Task: estimate the PBEsol result for W2NiPt in P4/mmm.
Answer: unit cell volume (Z = 1) 56.44 Å³

Task: estimate the PBEsol result for MgZnO2 in Pmn2_1.
Answer: volume of the conventional unit cell 98.77 Å³ and number of formula units Z 2

Task: estimate the GFN1-xTB (tight binding) result for In2PAs in P3m1.
Answer: unit cell volume 327.2 Å³ and number of formula units Z 3

Task: estimate the r2SCAN+rVV10 result for C15H18O4 in P2_1.
Answer: conventional cell volume (Z = 2) 654.2 Å³

Q: What does r²SCAN give for Ta3NbMn2Ru6 in I4mm?
A: The cell volume is 367.6 Å³, the number of atoms in the cell is 24 and the volume per atom is 15.32 Å³.

Q: What does PBEsol give for MnRu5 in Amm2?
A: The unit-cell volume (Z = 2) is 154.6 Å³.

Task: estimate the SevenNet-0 (machine-learned potential) result for ScCdAg2 in P4mm (remark: doubtful: it relaxed to a cell whose proportions differ from the given one's by over 8%).
Answer: unit cell volume 80.33 Å³ and number of atoms in the cell 4

Q: What does HSE06 give for TaTiNbMo5 in I4mm?
A: The volume of the unit cell (16 atoms) is 254.9 Å³.

Q: What does r²SCAN give for ZrNbC2 in R-3m?
A: The cell volume (hexagonal axes, Z = 3) is 145.0 Å³.

Task: estimate the HSE06 result for B6C in R-3m.
Answer: unit cell volume (hexagonal axes, 42 atoms) 323.6 Å³

Q: What does HISS give for BaSrAgGe in R3m?
A: The unit cell volume (hexagonal axes) is 483.0 Å³ and the number of atoms in the cell is 12.

Q: What does PBEsol give for Ba2ScTaO6 in C2/m?
A: The cell volume V is 275.6 Å³ and the number of formula units Z is 2.